- trigonal La₇Ti₈Sb₉O₄₈ (P3, trigonal): HSE06 cell volume (72 atoms) 974.2 Å³
- hexagonal WMoSe₂Te₂ (P-6m2, hexagonal): rev-vdW-DF2 cell volume 137.1 Å³, number of atoms in the cell 6
- tetragonal Y₃Fe₂Zn (P4/mmm, tetragonal): r²SCAN (remark: doubtful: it relaxed to a cell whose proportions differ from the given one's by over 8%) unit-cell volume 130.6 Å³, number of formula units Z 1
- gamma′-GaSe (R-3m): HSE06+D3 unit cell volume (hexagonal axes, Z = 6) 285.6 Å³, volume per atom 23.80 Å³
- monoclinic Pb₆S₅Te (C2/m, monoclinic): r²SCAN+rVV10 cell volume V 660.5 Å³, number of formula units Z 2
- tetragonal VFe₂Ru (P4mm, tetragonal): r²SCAN unit cell volume (8 atoms) 101.0 Å³, volume per atom 12.63 Å³
- monoclinic CaTe₂O₅ (P2₁/c, monoclinic): r²SCAN unit cell volume 546.9 Å³, number of formula units Z 4, volume per atom 17.09 Å³
- tetragonal Li₃AuCl₄ (I4/mmm, tetragonal): PET-OMat-S (machine-learned potential) conventional cell volume 305.9 Å³, number of formula units Z 2
- cubic Hf₆Nb₂C₇ (Fm-3m, cubic): r²SCAN conventional cell volume 770.4 Å³, number of formula units Z 4
- orthorhombic Rb₆NaSbTe (Imm2, orthorhombic): r²SCAN cell volume 1080 Å³, number of formula units Z 2
- rhombohedral Hf₂BCl₂ (R-3m, rhombohedral): r²SCAN+rVV10 unit-cell volume (hexagonal axes) 278.6 Å³, number of formula units Z 3
- CsAlS2 (C2/c): r²SCAN cell volume 500.0 Å³, number of formula units Z 4
- monoclinic FePdTeO₆ (C2, monoclinic): r²SCAN+U cell volume V (18 atoms) 204.3 Å³, volume per atom 11.35 Å³
- monoclinic YTaCl₈ (P2, monoclinic): PBE+D3(BJ) volume of the conventional unit cell (Z = 1) 279.3 Å³
- PbS (Cmcm): LDA unit cell volume (8 atoms) 194.4 Å³
- tetragonal ZnNi₂O₄ (I4₁/a, tetragonal): r²SCAN+U cell volume (28 atoms) 275.2 Å³